With r2SCAN with spin-orbit coupling, by independent particles and with the shift to HSE06's gap, we obtain for Cd7Zn8SnTe12Se4 (P1) (gap: HSE06, wavelength: 589, thickness: 500) a polarization anisotropy of the absorption onset with spin-orbit coupling of 0.00 eV, an upper limit of solar power conversion efficiency (PCE) for a 500 nm film with SOC included of 12.7 % and an ion-clamped dielectric constant (independent-particle approximation, SOC included) of 7.60.
With DFT (r2SCAN), we obtain for SbP3O9 (Cc) an enthalpy of formation of -2.10 eV/atom.